Computed values

| Compound | Symmetry | System | Theory | Lowest optical phonon at the zone centre (negative if imaginary) [cm⁻¹] |
|---|---|---|---|---|
| Ir2In2B | Immm | at 4.5 GPa | hybrid DFT (HSE06) | 84.24 |